Calculated properties

Yb-Re-Os compound Yb2ReOs3 (space group #194) / PBEsol / volume per atom: 17.2 A^3/atom
W2Se3Te (space group #156), Se_W (q = 0) center (next to 6 Se), 24 atoms per supercell, pure elements as reference / PET-OMat-S+D3(BJ) (machine-learned potential) / formation energy: 3.92 eV